Y4Ni3MnO12 (space group P-1) by r2SCAN+U shifted to the HSE06 gap → refractive index at 589 nm for light polarized at 40° to b 1.55, refractive index along the c axis at 589 nm 2.52, refractive index at 589 nm in a direction 41° from the a axis 3.04
Cu2FeAsO6 (space group P1, no. 1) by r2SCAN+U shifted to the HSE06 gap → refractive index at 589 nm for light polarized at 12° to b 2.41, 589 nm refractive index for polarization 55° off the c-axis 2.46, refractive index at 589 nm in a direction 34° from the a axis 2.71
K2Pb2Te2Se (space group C2/m, no. 12) by r2SCAN+rVV10 shifted to the HSE06 gap → refractive index nb at 589 nm 2.92, 589 nm refractive index for polarization 5° off the c-axis 2.85, principal refractive index at 589 nm (axis close to the bc-plane normal) 3.70
Rb3Mn2Cl2F5 (space group I4/mmm, no. 139) by r2SCAN+U shifted to the HSE06 gap → ordinary refractive index at 589 nm 1.57, refractive index along the c axis at 589 nm 1.60
Sn4SeS3 (space group Pm) by r2SCAN+rVV10 shifted to the HSE06 gap → refractive index at 589 nm in a direction 3° from the a axis 4.22, refractive index nb at 589 nm 4.86, refractive index (589 nm, nearly ⊥ ab plane) 5.24
Li4TiTcO6 (space group C2, no. 5) by r2SCAN shifted to the HSE06 gap → refractive index at 589 nm normal to the ab plane 2.07, refractive index nb at 589 nm 2.23, index of refraction along a at a wavelength of 589 nm 2.24
Gd3NCl6 (space group P-1, no. 2) by r2SCAN shifted to the HSE06 gap → 589 nm refractive index for polarization 49° off the c-axis 1.92, 589 nm refractive index for polarization 55° off the c-axis 1.94, refractive index at 589 nm in a direction 31° from the a axis 1.95
GdPtSbO6 (space group P312, no. 149) by r2SCAN shifted to the HSE06 gap → ordinary refractive index at 589 nm 2.19, refractive index along the c axis at 589 nm 2.06
RaBi2O4 (space group C2/m, no. 12) by r2SCAN+rVV10 shifted to the HSE06 gap → refractive index at 589 nm in a direction 28° from the a axis 2.19, 589 nm refractive index for polarization 29° off the c-axis 2.21, refractive index nb at 589 nm 2.31
Ba2CuSi2O7 (space group C2/c, no. 15) by r2SCAN shifted to the HSE06 gap → refractive index nb at 589 nm 1.68, 589 nm refractive index for polarization 21° off the c-axis 1.71, refractive index at 589 nm in a direction 40° from the a axis 1.72
Cs2Pb2UTe6 (space group C2/m, no. 12) by r2SCAN shifted to the HSE06 gap + SOC → refractive index at 589 nm normal to the ab plane 2.80, index of refraction along a at a wavelength of 589 nm 3.41, refractive index nb at 589 nm 3.43
8-MnP4 by r2SCAN shifted to the HSE06 gap → refractive index nb at 589 nm 4.24, refractive index at 589 nm in a direction 19° from the a axis 4.33, 589 nm refractive index for polarization 14° off the c-axis 4.56
K2TlAl3F12 (space group R-3m, no. 166) by r2SCAN shifted to the HSE06 gap → ordinary refractive index at 589 nm 1.47, refractive index along the c axis at 589 nm 1.48
BeP (space group C2/m, no. 12) by r2SCAN shifted to the HSE06 gap → refractive index at 589 nm in a direction 26° from the a axis 3.13, refractive index nb at 589 nm 3.18, 589 nm refractive index for polarization 56° off the c-axis 4.00
CsMgPuS3 (space group Cmcm, no. 63) by r2SCAN+rVV10 shifted to the HSE06 gap → index of refraction along a at a wavelength of 589 nm 2.13, refractive index nb at 589 nm 1.97, refractive index along the c axis at 589 nm 2.07
NaCu(CO3)2 (space group R-3, no. 148) by r2SCAN shifted to the HSE06 gap → ordinary refractive index at 589 nm 4.17, refractive index along the c axis at 589 nm 2.37
K2PbHgBr6 (space group R3, no. 146) by r2SCAN+rVV10 shifted to the HSE06 gap → ordinary refractive index at 589 nm 2.23, refractive index along the c axis at 589 nm 2.20
CaGeCl4 (space group C2, no. 5) by r2SCAN+rVV10 shifted to the HSE06 gap → principal refractive index at 589 nm (axis close to the bc-plane normal) 1.90, refractive index nb at 589 nm 1.95, 589 nm refractive index for polarization 8° off the c-axis 2.00
Cs3Rb3CaCl8 (space group R-3m, no. 166) by r2SCAN+rVV10 shifted to the HSE06 gap → ordinary refractive index at 589 nm 1.55, refractive index along the c axis at 589 nm 1.56
PaO2Cl (space group Cmcm, no. 63) by r2SCAN shifted to the HSE06 gap + SOC → index of refraction along a at a wavelength of 589 nm 2.04, refractive index nb at 589 nm 2.00, refractive index along the c axis at 589 nm 2.12
C12H8N2O4S3 (space group P2_12_12, no. 18) by r2SCAN+rVV10 shifted to the HSE06 gap → index of refraction along a at a wavelength of 589 nm 2.21, refractive index nb at 589 nm 2.27, refractive index along the c axis at 589 nm 1.94
Mg2ZnAs2 (space group Ibam, no. 72) by r2SCAN shifted to the HSE06 gap → index of refraction along a at a wavelength of 589 nm 3.99, refractive index nb at 589 nm 4.07, refractive index along the c axis at 589 nm 4.19
C3H4N9O3Rb (space group P-1, no. 2) by r2SCAN+rVV10 shifted to the HSE06 gap → refractive index at 589 nm in a direction 32° from the a axis 1.65, refractive index at 589 nm for light polarized at 32° to b 1.70, 589 nm refractive index for polarization 30° off the c-axis 1.83
C2H2N6 (space group P2_1/c, no. 14) by r2SCAN+rVV10 shifted to the HSE06 gap → refractive index along a* (λ = 589 nm) 1.51, refractive index along the c axis at 589 nm 2.02, refractive index nb at 589 nm 2.20
Sb2SeSI2 (space group Pm) by r2SCAN+rVV10 shifted to the HSE06 gap → 589 nm refractive index for polarization 36° off the c-axis 2.96, refractive index at 589 nm in a direction 35° from the a axis 3.98, refractive index nb at 589 nm 4.18
CaPdF6 (space group R-3) by r2SCAN shifted to the HSE06 gap → ordinary refractive index at 589 nm 1.66, refractive index along the c axis at 589 nm 1.69
C2H9BKN (space group P21/c) by r2SCAN+rVV10 shifted to the HSE06 gap → refractive index at 589 nm in a direction 16° from the a axis 1.56, 589 nm refractive index for polarization 22° off the c-axis 1.58, refractive index nb at 589 nm 1.59
La2PuN4 (space group Pbam, no. 55) by r2SCAN shifted to the HSE06 gap → index of refraction along a at a wavelength of 589 nm 3.23, refractive index nb at 589 nm 3.25, refractive index along the c axis at 589 nm 1.08
C16H15NO2S (space group P-1) by r2SCAN+rVV10 shifted to the HSE06 gap → refractive index at 589 nm in a direction 7° from the a axis 1.59, refractive index at 589 nm for light polarized at 28° to b 1.96, 589 nm refractive index for polarization 42° off the c-axis 2.12
Tl2Pu2HfSe6 (space group C2/m) by r2SCAN+rVV10 shifted to the HSE06 gap → refractive index at 589 nm normal to the ab plane 2.68, index of refraction along a at a wavelength of 589 nm 2.93, refractive index nb at 589 nm 3.03
Cs2KAlBi2 (space group Ibam) by r2SCAN+rVV10 shifted to the HSE06 gap → index of refraction along a at a wavelength of 589 nm 3.49, refractive index nb at 589 nm 3.14, refractive index along the c axis at 589 nm 3.63
ordered SnSe0.5S0.5 (space group Pmc2_1, no. 26) by r2SCAN+rVV10 shifted to the HSE06 gap → index of refraction along a at a wavelength of 589 nm 5.23, refractive index nb at 589 nm 4.42, refractive index along the c axis at 589 nm 5.72